DFT results

Crystal & Symmetry & System & Theory & Result \\
\hline
rhombohedral Al4 Cd1 P4 Se1 & R3m, #160 & electrons as charge carriers & r2SCAN + SOC & thermopower at 600 K for a doping level of 1e+18 cm⁻³ -566 μV/K; thermopower at 600 K for a doping level of 1e+19 cm⁻³ -369 μV/K; thermopower at 600 K for a doping level of 1e+20 cm⁻³ -182 μV/K; thermopower at 600 K for a doping level of 1e+21 cm⁻³ -44 μV/K \\
monoclinic H8 K2 Mg1 N4 & P2₁/c, #14 & electrons as charge carriers & HSE06 + SOC & thermopower at 600 K for a doping level of 1e+18 cm⁻³ -486 μV/K; thermopower at 600 K for a doping level of 1e+19 cm⁻³ -291 μV/K; thermopower at 600 K for a doping level of 1e+20 cm⁻³ -120 μV/K \\